crystal; space group; method; result
Mg3Zn2Ga9; #71; r²SCAN; "volume of the conventional unit cell 497.6 Å³; number of atoms in the cell 28"
CaMgGa3; #119; HSE; "unit cell volume 210.1 Å³; number of formula units Z 2; volume per atom 21.01 Å³"
HfTaC2; #166; vdW-DF2; "unit cell volume (hexagonal axes) 298.9 Å³; number of atoms in the cell 24"
HfZrTi2O8; #115; SevenNet-l3i5 (machine-learned potential); "cell volume V 129.7 Å³; number of formula units Z 1; volume per atom 10.81 Å³"
ZrTaC2; P4/mmm; PW91; "unit cell volume 47.98 Å³; number of formula units Z 1"
LaRhZn; #62; r²SCAN; "unit cell volume 246.2 Å³; number of formula units Z 4"
alpha-NaFeO2-type KBiS2; -; GGA-PBEsol; unit-cell volume (hexagonal axes, 12 atoms) 319.0 Å³
ZnCN2; R-3m; rev-vdW-DF2; "conventional cell volume (hexagonal axes) 128.8 Å³; number of atoms in the cell 12"
CaCd4As3; #166; r²SCAN; unit cell volume (hexagonal axes, Z = 3) 586.3 Å³
Sr2In6Cd; #164; HSE; unit-cell volume (9 atoms) 254.8 Å³
GaAl5PSb5; Pm; GGA-PBE; conventional cell volume (12 atoms) 341.2 Å³
LiAg2Ge; #225; GGA-PBE; "unit-cell volume 266.4 Å³; number of atoms in the cell 16"
TaCr5N6; #187; PET-OMat-S (machine-learned potential); "conventional cell volume 103.3 Å³; number of formula units Z 1"
C8H12HgN2S2; #15; r2SCAN+rVV10; "cell volume 1017 Å³; number of formula units Z 4"
SiGeCO2; #20; PBE+D3(BJ); "unit cell volume 228.1 Å³; number of formula units Z 4; volume per atom 11.41 Å³"
NaScMnCl6; P312; r²SCAN; cell volume V (9 atoms) 221.1 Å³